Formula	Symmetry	Case	Method	Result
cubic WTc	Pm-3m, cubic	-	PBEsol, harmonic	ratio of upper to lower edge frequency of the lowest phonon band gap (PBEsol, 1 if no gap) 1; zero-point vibrational energy calculated with PBEsol 24.6 meV atom⁻¹; vibrational contribution to the entropy at T = 298 K from DFT-PBEsol 78.6 J/(mol K)
Th2Au2Cd	P4/mbm	element: Au	PBEsol, harmonic	ratio of upper to lower edge frequency of the lowest phonon band gap (PBEsol, 1 if no gap) 1; zero-point vibrational energy calculated with PBEsol 15.3 meV atom⁻¹; vibrational contribution to the entropy at T = 298 K from DFT-PBEsol 250.0 J/(mol K); average Au vibrational frequency (PBEsol) 85 cm^-1; Au-sublattice mean force constant with the PBEsol functional 95 N/m; one-dimensional root mean square displacement of gold atoms at 0 K (PBEsol) 0.0342 angstrom
tetragonal SrRhGa	P4/nmm, tetragonal	-	PBEsol, harmonic	ratio of upper to lower edge frequency of the lowest phonon band gap (PBEsol, 1 if no gap) 1.1; zero-point vibrational energy calculated with PBEsol 25.6 meV atom⁻¹; vibrational contribution to the entropy at T = 298 K from DFT-PBEsol 114.0 J/(mol K)
hexagonal GdCo3B2	P6/mmm, hexagonal	-	PBEsol, harmonic	ratio of upper to lower edge frequency of the lowest phonon band gap (PBEsol, 1 if no gap) 1.06; zero-point vibrational energy calculated with PBEsol 54.6 meV atom⁻¹; vibrational contribution to the entropy at T = 298 K from DFT-PBEsol 138.0 J/(mol K)